First-principles data

Formula	Space group	Functional	Result	experiment
Cu3P	P-3m1	r2SCAN	formation energy relative to the convex hull 83 meV per atom; cohesive energy (E_coh) 3.78 eV atom⁻¹; DOS at the Fermi level 0.11 per eV per atom; band value of the electronic specific heat coefficient 1.08 mJ/(mol K²); theoretical density 7.39 g/cm³	Cu3P (Cu3As type): density = 7.15 g/cm³ (298 K)
CuIn3Mg12	P4/mmm	r2SCAN	formation energy relative to the convex hull 36 meV per atom; cohesive energy (E_coh) 2.04 eV atom⁻¹; DOS at the Fermi level 0.36 per eV per atom; band value of the electronic specific heat coefficient 13.8 mJ/(mol K²); theoretical density 3.42 g/cm³	-
LiCu2O3	Pmmn	r2SCAN	formation energy relative to the convex hull 28 meV per atom; cohesive energy (E_coh) 4.06 eV atom⁻¹; DOS at the Fermi level 0.29 per eV per atom; band value of the electronic specific heat coefficient 4.02 mJ/(mol K²); theoretical density 5.22 g/cm³	-
AlAu8Cu2	C2/m	r2SCAN	formation energy relative to the convex hull 30 meV per atom; cohesive energy (E_coh) 3.62 eV atom⁻¹; DOS at the Fermi level 0.27 per eV per atom; band value of the electronic specific heat coefficient 6.9 mJ/(mol K²); theoretical density 16.1 g/cm³; energy of formation including the spin-orbit interaction -0.104 eV atom⁻¹	-
Au2Ba6CuPt	R3	r2SCAN	formation energy relative to the convex hull 61 meV per atom; cohesive energy (E_coh) 3.36 eV atom⁻¹; DOS at the Fermi level 0.63 per eV per atom; band value of the electronic specific heat coefficient 14.9 mJ/(mol K²); theoretical density 5.76 g/cm³; energy of formation including the spin-orbit interaction -0.480 eV atom⁻¹	-
AgCl3FK2	Immm	r2SCAN+rVV10	formation energy relative to the convex hull 39 meV per atom; cohesive energy (E_coh) 3.16 eV atom⁻¹; DOS at the Fermi level 0.34 per eV per atom; band value of the electronic specific heat coefficient 5.60 mJ/(mol K²); theoretical density 3.05 g/cm³	-
Ge3Ni4Sc2Zn	P-4m2	r2SCAN	formation energy relative to the convex hull 68 meV per atom; cohesive energy (E_coh) 4.54 eV atom⁻¹; DOS at the Fermi level 0.55 per eV per atom; band value of the electronic specific heat coefficient 13.0 mJ/(mol K²); theoretical density 6.89 g/cm³	-
Al3NiY8	P63mc	r2SCAN	formation energy relative to the convex hull 0.0 meV per atom; cohesive energy (E_coh) 4.37 eV atom⁻¹; DOS at the Fermi level 0.63 per eV per atom; band value of the electronic specific heat coefficient 17.8 mJ/(mol K²); theoretical density 4.51 g/cm³	-
BaAuN	C2/m	r2SCAN+rVV10	formation energy relative to the convex hull 77 meV per atom; cohesive energy (E_coh) 4.30 eV atom⁻¹; DOS at the Fermi level 0.14 per eV per atom; band value of the electronic specific heat coefficient 0.96 mJ/(mol K²); theoretical density 8.10 g/cm³; energy of formation including the spin-orbit interaction -0.681 eV atom⁻¹	-
Ag2Br4F2Ir	C2/m	r2SCAN+rVV10	formation energy relative to the convex hull 88 meV per atom; cohesive energy (E_coh) 3.08 eV atom⁻¹; DOS at the Fermi level 0.23 per eV per atom; band value of the electronic specific heat coefficient 4.95 mJ/(mol K²); theoretical density 6.46 g/cm³; energy of formation including the spin-orbit interaction -0.685 eV atom⁻¹	-
Tl3MnCr3Se8	R-3m	r2SCAN	formation energy relative to the convex hull 4 meV per atom; cohesive energy (E_coh) 3.39 eV atom⁻¹; DOS at the Fermi level 0.14 per eV per atom; band value of the electronic specific heat coefficient 5.1 mJ/(mol K²); theoretical density 6.57 g/cm³; energy of formation including the spin-orbit interaction -0.687 eV atom⁻¹	-
Co3CrN4	I-42m	r2SCAN	formation energy relative to the convex hull 123 meV per atom; cohesive energy (E_coh) 4.70 eV atom⁻¹; DOS at the Fermi level 0.29 per eV per atom; band value of the electronic specific heat coefficient 5.36 mJ/(mol K²); theoretical density 5.92 g/cm³	-
As2NbRh	Pnma	r2SCAN	formation energy relative to the convex hull 15 meV per atom; cohesive energy (E_coh) 5.06 eV atom⁻¹; DOS at the Fermi level 0.43 per eV per atom; band value of the electronic specific heat coefficient 4.04 mJ/(mol K²); theoretical density 8.80 g/cm³	-
CuMnNi14	P4/mmm	r2SCAN	formation energy relative to the convex hull 24 meV per atom; cohesive energy (E_coh) 4.54 eV atom⁻¹; DOS at the Fermi level 1.00 per eV per atom; band value of the electronic specific heat coefficient 37.8 mJ/(mol K²); theoretical density 9.09 g/cm³	-
OSr3Zn	Pm-3m	r2SCAN+rVV10	formation energy relative to the convex hull 70 meV per atom; cohesive energy (E_coh) 3.29 eV atom⁻¹; DOS at the Fermi level 0.75 per eV per atom; band value of the electronic specific heat coefficient 8.85 mJ/(mol K²); theoretical density 4.23 g/cm³	-
B6Hf3Ni20	Fm-3m	r2SCAN	formation energy relative to the convex hull 0.0 meV per atom; cohesive energy (E_coh) 5.59 eV atom⁻¹; DOS at the Fermi level 0.65 per eV per atom; band value of the electronic specific heat coefficient 44.1 mJ/(mol K²); theoretical density 9.97 g/cm³; energy of formation including the spin-orbit interaction -0.446 eV atom⁻¹	-
LaSSe	P4/nmm	r2SCAN	formation energy relative to the convex hull 32 meV per atom; cohesive energy (E_coh) 5.21 eV atom⁻¹; DOS at the Fermi level 0.15 per eV per atom; band value of the electronic specific heat coefficient 1.08 mJ/(mol K²); theoretical density 5.71 g/cm³	-
TaB3	C2/m	r2SCAN	formation energy relative to the convex hull 130 meV per atom; cohesive energy (E_coh) 7.11 eV atom⁻¹; DOS at the Fermi level 0.19 per eV per atom; band value of the electronic specific heat coefficient 1.84 mJ/(mol K²); theoretical density 10.35 g/cm³; energy of formation including the spin-orbit interaction -0.470 eV atom⁻¹	-
LaNiPRhSb	P4/nmm	r2SCAN	formation energy relative to the convex hull 40 meV per atom; cohesive energy (E_coh) 5.00 eV atom⁻¹; DOS at the Fermi level 0.36 per eV per atom; band value of the electronic specific heat coefficient 4.30 mJ/(mol K²); theoretical density 8.11 g/cm³; energy of formation including the spin-orbit interaction -1.006 eV atom⁻¹	-
Tl3Mn2I8	C2/m	r2SCAN+U+rVV10	formation energy relative to the convex hull 101 meV per atom; DOS at the Fermi level 0.31 per eV per atom; band value of the electronic specific heat coefficient 9.5 mJ/(mol K²); theoretical density 5.34 g/cm³; energy of formation including the spin-orbit interaction -0.593 eV atom⁻¹	-
AgMnSrTe3	P21/m	r2SCAN+rVV10	formation energy relative to the convex hull 76 meV per atom; cohesive energy (E_coh) 3.50 eV atom⁻¹; DOS at the Fermi level 0.47 per eV per atom; band value of the electronic specific heat coefficient 6.66 mJ/(mol K²); theoretical density 6.32 g/cm³; energy of formation including the spin-orbit interaction -0.820 eV atom⁻¹	-
BaCs5I8	I-4	r2SCAN+rVV10	formation energy relative to the convex hull 61 meV per atom; cohesive energy (E_coh) 2.96 eV atom⁻¹; DOS at the Fermi level 0.72 per eV per atom; band value of the electronic specific heat coefficient 23.7 mJ/(mol K²); theoretical density 4.43 g/cm³; energy of formation including the spin-orbit interaction -1.683 eV atom⁻¹	-
GaIrZr	P-62m	r2SCAN	formation energy relative to the convex hull 0.0 meV per atom; cohesive energy (E_coh) 6.15 eV atom⁻¹; DOS at the Fermi level 0.49 per eV per atom; band value of the electronic specific heat coefficient 3.42 mJ/(mol K²); theoretical density 11.39 g/cm³; energy of formation including the spin-orbit interaction -0.928 eV atom⁻¹	-
Hf5N3Zr	C2/m	r2SCAN	formation energy relative to the convex hull 12 meV per atom; cohesive energy (E_coh) 7.12 eV atom⁻¹; DOS at the Fermi level 0.41 per eV per atom; band value of the electronic specific heat coefficient 8.64 mJ/(mol K²); theoretical density 12.22 g/cm³; energy of formation including the spin-orbit interaction -1.353 eV atom⁻¹	-
CuF12Ni3Rb2	R-3m	r2SCAN+U	formation energy relative to the convex hull 1 meV per atom; DOS at the Fermi level 0.03 per eV per atom; band value of the electronic specific heat coefficient 1.3 mJ/(mol K²); theoretical density 4.13 g/cm³	-
ScTiZn2	P4/mmm	r2SCAN	formation energy relative to the convex hull 32 meV per atom; cohesive energy (E_coh) 3.22 eV atom⁻¹; DOS at the Fermi level 0.40 per eV per atom; band value of the electronic specific heat coefficient 3.80 mJ/(mol K²); theoretical density 5.48 g/cm³	-
CuPd3Pt	P21/m	r2SCAN	formation energy relative to the convex hull 53 meV per atom; cohesive energy (E_coh) 4.40 eV atom⁻¹; DOS at the Fermi level 1.06 per eV per atom; band value of the electronic specific heat coefficient 12.50 mJ/(mol K²); theoretical density 13.27 g/cm³; energy of formation including the spin-orbit interaction -0.031 eV atom⁻¹	-
Ge3Pt2	Pnma	r2SCAN	formation energy relative to the convex hull 0.0 meV per atom; cohesive energy (E_coh) 5.01 eV atom⁻¹; DOS at the Fermi level 0.21 per eV per atom; band value of the electronic specific heat coefficient 2.50 mJ/(mol K²); theoretical density 11.47 g/cm³; energy of formation including the spin-orbit interaction -0.388 eV atom⁻¹	-
Ba2NPtRh	P4/mmm	r2SCAN+rVV10	formation energy relative to the convex hull 68 meV per atom; cohesive energy (E_coh) 4.89 eV atom⁻¹; DOS at the Fermi level 0.07 per eV per atom; band value of the electronic specific heat coefficient 0.80 mJ/(mol K²); theoretical density 8.17 g/cm³; energy of formation including the spin-orbit interaction -0.619 eV atom⁻¹	-
HfPdTi	P4/mmm	r2SCAN	formation energy relative to the convex hull 17 meV per atom; cohesive energy (E_coh) 5.52 eV atom⁻¹; DOS at the Fermi level 0.64 per eV per atom; band value of the electronic specific heat coefficient 4.53 mJ/(mol K²); theoretical density 10.44 g/cm³; energy of formation including the spin-orbit interaction -0.468 eV atom⁻¹	-
Al6Ga12V	R-3	r2SCAN	formation energy relative to the convex hull 75 meV per atom; cohesive energy (E_coh) 3.17 eV atom⁻¹; DOS at the Fermi level 0.26 per eV per atom; band value of the electronic specific heat coefficient 11.8 mJ/(mol K²); theoretical density 5.24 g/cm³	-
Zr4RuCu	Cmmm	r2SCAN	formation energy relative to the convex hull 23 meV per atom; cohesive energy (E_coh) 5.77 eV atom⁻¹; DOS at the Fermi level 0.57 per eV per atom; band value of the electronic specific heat coefficient 8.10 mJ/(mol K²); theoretical density 7.64 g/cm³	-